Nb6InGa (No. 200)
functional: DFT (r2SCAN)
volume of the conventional unit cell: 143.3 Å³
number of formula units Z: 1

Cd2SnS2Te (P-3m1)
functional: PET-OMAD-S (machine-learned potential)
volume of the conventional unit cell (Z = 1): 140.0 Å³
volume per atom: 23.34 Å³

InGaP2 (No. 8)
functional: DFT (PBE)
volume of the conventional unit cell: 376.3 Å³
number of formula units Z: 4

Sc4RhPt2Pd (No. 166)
functional: MACE-MPA-0 (machine-learned potential)
volume of the conventional unit cell (hexagonal axes, 24 atoms): 423.8 Å³

Mg3Hg2O5 (C2/m)
functional: DFT (r2SCAN)
volume of the conventional unit cell: 229.0 Å³
number of formula units Z: 2
volume per atom: 11.45 Å³

NiTeO4 (No. 14)
functional: hybrid DFT (HSE06)
volume of the conventional unit cell: 131.4 Å³
number of formula units Z: 2

ZrMoN2 (R-3m)
functional: optB88-vdW
volume of the conventional unit cell (hexagonal axes): 133.6 Å³
number of atoms in the cell: 12
volume per atom: 11.13 Å³

BiRhO3 (Cmcm)
functional: DFT (r2SCAN)
volume of the conventional unit cell: 243.6 Å³
number of formula units Z: 4

SrMg3SiN4 (No. 88)
functional: PBE+D3
volume of the conventional unit cell (144 atoms): 1783 Å³

Ti2CoNiGe2 (Pmc21)
functional: PET-OMat-S (machine-learned potential)
volume of the conventional unit cell: 167.2 Å³
number of formula units Z: 2

Zr2MnIr2CuAl2 (No. 115)
functional: DFT (PBEsol)
volume of the conventional unit cell (Z = 1): 119.7 Å³
volume per atom: 14.96 Å³

C14H19BO4 (No. 4)
functional: r²SCAN+rVV10
volume of the conventional unit cell: 666.5 Å³
number of atoms in the cell: 76

Fe6GaSi (No. 187)
functional: DFT (r2SCAN)
volume of the conventional unit cell: 94.73 Å³
number of formula units Z: 1

Mo3IrCuAl3 (No. 156)
functional: DFT (PBEsol)
volume of the conventional unit cell (Z = 1): 123.3 Å³
volume per atom: 15.41 Å³

Hf2V2CN2 (No. 44)
functional: DFT (LDA)
volume of the conventional unit cell (14 atoms): 158.1 Å³

CsLiO (No. 63)
functional: DFT (PBE)
volume of the conventional unit cell (12 atoms): 331.8 Å³

Li2O (No. 225)
functional: DFT (LDA)
volume of the conventional unit cell (Z = 4): 91.10 Å³
volume per atom: 7.591 Å³

PbHf(AsO4)2 (No. 12)
functional: DFT (r2SCAN)
volume of the conventional unit cell: 361.4 Å³
number of atoms in the cell: 24
volume per atom: 15.06 Å³

MnGeSeTe (R3m)
functional: MACE-MPA-0 (machine-learned potential)
remark: not the ground state
volume of the conventional unit cell (hexagonal axes): 287.4 Å³
number of formula units Z: 3
volume per atom: 23.95 Å³

AlB2N3 (Cmc21)
functional: DFT (PBEsol)
volume of the conventional unit cell: 172.9 Å³
number of formula units Z: 4

RuAgSn4 (No. 97)
functional: r²SCAN+rVV10
volume of the conventional unit cell (12 atoms): 247.7 Å³

ScGaF6 (No. 148)
functional: DFT (r2SCAN)
volume of the conventional unit cell (hexagonal axes, 24 atoms): 322.1 Å³

HfPdNiAl (F-43m)
functional: DFT (r2SCAN)
volume of the conventional unit cell: 240.9 Å³
number of formula units Z: 4
volume per atom: 15.06 Å³

AsPO2F6 (P-1)
functional: rVV10
volume of the conventional unit cell (20 atoms): 263.4 Å³

Li2SbNbO6 (No. 146)
functional: DFT (PBE)
volume of the conventional unit cell (hexagonal axes, 30 atoms): 321.6 Å³
volume per atom: 10.72 Å³

ScV2Ga4 (No. 139)
functional: DFT (LDA)
volume of the conventional unit cell: 205.8 Å³
number of formula units Z: 2

Cs2HgSiTe4 (No. 121)
functional: r²SCAN+rVV10
volume of the conventional unit cell: 600.0 Å³
number of atoms in the cell: 16

In2Ga2AlN5 (No. 119)
functional: DFT (PBE)
volume of the conventional unit cell: 262.4 Å³
number of formula units Z: 2

ReAlSi (No. 129)
functional: DFT (r2SCAN)
volume of the conventional unit cell: 81.00 Å³
number of formula units Z: 2
volume per atom: 13.50 Å³

Hg4SnPb3S4 (No. 156)
functional: DFT (PBEsol)
volume of the conventional unit cell: 314.1 Å³
number of formula units Z: 1

Al3B3N4Sb2 (No. 156)
functional: r²SCAN+rVV10
volume of the conventional unit cell (Z = 1): 149.1 Å³

ordered CdSe0.4Te0.6 (No. 160)
functional: HISS
volume of the conventional unit cell (hexagonal axes, 30 atoms): 964.8 Å³